formula  space group  method  maximum on-site magnetic moment [Bohr magnetons]  saturation magnetization [T]  E(lowest non-FM order) − E(FM) [meV per magnetic atom]
CsCuMnF5  Imma, No. 74  r2SCAN+U  4.18  0.36  -78